DFT results

When amorphous Si88Mg12 oxynitride with 77% N is calculated with r2SCAN meta-GGA (remark: a learned potential made the glass), the DC dielectric constant is 8.516. We ran r2SCAN meta-GGA on amorphous Hf₀.₅₄Ta₀.₃₈Si₀.₀₈Ox (remark: a learned potential made the glass) and found that its DC dielectric constant is 16.422. When amorphous La-Al-O-N (cation ratio La:Al = 90:10, N/(N+O) = 0.2) is calculated with r2SCAN meta-GGA (remark: a learned potential made the glass), the DC dielectric constant is 26.012. We ran r2SCAN meta-GGA on amorphous Si-Al-O-N (cation ratio Si:Al = 72:28, N/(N+O) = 0.65) (remark: a learned potential made the glass) and found that its DC dielectric constant is 7.77. We ran r2SCAN meta-GGA on amorphous SiBaOx (Si:Ba = 90:10) (remark: a learned potential made the glass) and found that its DC dielectric constant is 5.061. When amorphous Hf₀.₃₁Si₀.₂₅Al₀.₂₂Y₀.₂₂Ox is calculated with r2SCAN meta-GGA (remark: a learned potential made the glass), the DC dielectric constant is 12.534. When amorphous In–Ge–S (18 at.% In, 23 at.% Ge and 59 at.% S) is calculated with r2SCAN meta-GGA (remark: a learned potential made the glass), the DC dielectric constant is 15.141. We ran r2SCAN meta-GGA on amorphous Ge–As–Te–Se (29 at.% Ge, 26 at.% As, 15 at.% Te and 30 at.% Se) (remark: a learned potential made the glass) and found that its DC dielectric constant is 15.523.